{"compound": "CaLaCuGa", "space_group": "F-43m", "method": "r2SCAN", "volume of the unit cell (16 atoms) [Å³]": 392.6}
{"compound": "beta-pyrochlore KOs₂O₆", "method": "r²SCANh", "volume of the unit cell [Å³]": 1019, "number of atoms in the cell": 72}
{"compound": "Y₂InAl₂", "space_group": "No. 127", "method": "r²SCAN+rVV10", "volume of the unit cell (10 atoms) [Å³]": 235.3, "volume per atom [Å³]": 23.53}
{"compound": "HgPb₂ZnSeTe₃", "space_group": "No. 25", "method": "PET-OMat-S (machine-learned potential)", "volume of the unit cell [Å³]": 309.1, "number of formula units Z": 1}
{"compound": "Ba₂PdAgC", "space_group": "No. 123", "method": "PBEsol", "volume of the unit cell [Å³]": 130.0, "number of atoms in the cell": 5}
{"compound": "Zr₃Ti₃GaBi₂", "space_group": "No. 189", "method": "PBEsol", "volume of the unit cell (9 atoms) [Å³]": 181.4}
{"compound": "BeCd₃Se₂Te₂", "space_group": "No. 25", "method": "rSCAN", "volume of the unit cell [Å³]": 229.4, "number of formula units Z": 1, "volume per atom [Å³]": 28.68}
{"compound": "Y4N2Te2S", "space_group": "C2/m", "method": "r2SCAN", "volume of the unit cell (Z = 2) [Å³]": 419.4}
{"compound": "magnesium dioxide (MgO₂)", "space_group": "No. 205", "method": "r²SCANh", "volume of the unit cell (12 atoms) [Å³]": 112.0, "volume per atom [Å³]": 9.330}
{"compound": "NaAg2AlCl6", "space_group": "R3", "method": "PET-MAD-S 1.6 (machine-learned potential)", "volume of the unit cell (hexagonal axes, 30 atoms) [Å³]": 676.6, "volume per atom [Å³]": 22.55}
{"compound": "MgHf4N5", "space_group": "I4/m", "method": "PBEsol", "volume of the unit cell (20 atoms) [Å³]": 222.2}
{"compound": "Cs₂KNi₃RhTe₆", "space_group": "No. 166", "method": "r²SCAN+rVV10", "volume of the unit cell (hexagonal axes) [Å³]": 1182, "number of formula units Z": 3}
{"compound": "LaPdAgSn2", "space_group": "P4/nmm", "method": "PBEsol", "volume of the unit cell [Å³]": 228.5, "number of atoms in the cell": 10}
{"compound": "Mo₃TiSe₈", "space_group": "No. 25", "method": "LDA", "volume of the unit cell (12 atoms) [Å³]": 235.1}
{"compound": "Cu₃NiAl₆", "space_group": "No. 38", "method": "EAM (force field)", "remark": "doubtful: it relaxed to a cell whose proportions differ from the given one's by over 8%", "volume of the unit cell (Z = 2) [Å³]": 297.8}
{"compound": "KLiO", "space_group": "No. 64", "method": "HSE06", "volume of the unit cell [Å³]": 354.0, "number of formula units Z": 8}